crystal; space group; case; theory; remark; result
AlF3; Cmcm; S on F's site, site 16h at 0.18 0.11 0.53; r2SCAN with HSE06 band edges; further charges may be stable; "trap depth Ec − Et (3+/2+) 9.16 eV; trap level Et − Ev (2+/+) 2.67 eV; trap depth Ec − Et (2+/+) 7.59 eV; trap level Et − Ev (+/0) 3.29 eV; trap depth Ec − Et (+/0) 6.97 eV"
Pb3ZrTi2O9; Cm, No. 8; Ti_{Zr}; r2SCAN with HSE06 band edges; "further charges may be stable; Its formation energy is below zero at every Fermi level, so either the crystal takes up this defect in bulk, or a competing phase that would limit it isn't listed"; trap depth Ec − Et (4+/0) 3.28 eV
Sr2Hf3O8; C2/m; N on O's site, site 4i at 0.1 0 0.41; r2SCAN with HSE06 band edges; further charges may be stable; trap depth Ec − Et (3+/2+) 5.55 eV
beta-SnS; -; V_{S}; r2SCAN+rVV10 with HSE06 band edges; "further charges may be stable; By its imaginary polar vibration the perfect crystal would distort at 0 K, and these numbers are for the undistorted form"; trap depth Ec − Et (2+/0) 0.40 eV
rutile SnO2; P42/mnm, No. 136; Mg_{i}; DFT-HSE06; further charges may be stable; "trap depth Ec − Et (2+/+) 0.10 eV; trap depth Ec − Et (+/0) 0.03 eV"
anatase TiO2; -; Mg_{i}; r2SCAN with HSE06 band edges; further charges may be stable; "trap depth Ec − Et (2+/+) 0.02 eV; trap depth Ec − Et (+/0) 0.00 eV"
Ba3ZnNb2O9; P-3m1, No. 164; N_{O}, 6i Wyckoff site with reduced coordinates (0.17, 0.83, 0.68); r2SCAN with HSE06 band edges; further charges may be stable; "trap depth Ec − Et (3+/2+) 3.14 eV; trap level Et − Ev (2+/−) 1.70 eV; trap depth Ec − Et (2+/−) 2.65 eV"
zinc blende GaAs; F-43m, No. 216; Na_{i}; r2SCAN with HSE06 band edges; -; trap depth Ec − Et (+/0) 0.01 eV
Li4TaNb3O12; R3, No. 146; V_{Nb}, site 3a: 0 0 0.86; r2SCAN with HSE06 band edges; further charges may be stable; "trap depth Ec − Et (3+/2+) 4.85 eV; trap level Et − Ev (2+/0) 1.50 eV; trap depth Ec − Et (2+/0) 3.53 eV"
B-Nb2O5; C2/c, No. 15; Ge_{Nb}; DFT-HSE06; -; "trap depth Ec − Et (+/0) 3.47 eV; trap depth Ec − Et (0/−) 2.66 eV"
Ca2ZrTiSi2O10; P-1; Mn on Zr's site; r2SCAN with HSE06 band edges; further charges may be stable; "trap depth Ec − Et (2+/+) 4.45 eV; trap level Et − Ev (0/−) 2.88 eV; trap depth Ec − Et (0/−) 2.14 eV; trap level Et − Ev (−/2−) 4.10 eV; trap depth Ec − Et (−/2−) 0.91 eV"
breyite (CaSiO3); P-1; interstitial O; r2SCAN with HSE06 band edges; -; "trap depth Ec − Et (2+/+) 6.37 eV; trap level Et − Ev (+/0) 1.10 eV; trap depth Ec − Et (+/0) 5.50 eV; trap level Et − Ev (0/−) 2.98 eV; trap depth Ec − Et (0/−) 3.61 eV"
Cd3BeTe4; P-43m, No. 215; V_{Cd}; DFT-HSE06; further charges may be stable; "trap depth Ec − Et (2+/0) 1.95 eV; trap level Et − Ev (0/−) 0.65 eV; trap depth Ec − Et (0/−) 1.45 eV; trap level Et − Ev (−/2−) 0.66 eV; trap depth Ec − Et (−/2−) 1.44 eV"
Ba3(BO3)As; P63/mmc; C on As's site; r2SCAN with HSE06 band edges; -; "trap depth Ec − Et (2+/+) 2.17 eV; trap level Et − Ev (0/−) 1.35 eV; trap depth Ec − Et (0/−) 0.94 eV"
Ca2V2O7; C2/m, No. 12; N_{O}, Wyckoff 2c, x = 0, y = 0, z = 0.5; r2SCAN with HSE06 band edges; -; trap depth Ec − Et (3+/2+) 3.95 eV
ZnTiF6; R-3, No. 148; O_{F}; r2SCAN with HSE06 band edges; -; "trap depth Ec − Et (2+/+) 5.68 eV; trap level Et − Ev (+/0) 1.81 eV; trap depth Ec − Et (+/0) 4.73 eV; trap level Et − Ev (0/−) 3.25 eV; trap depth Ec − Et (0/−) 3.29 eV"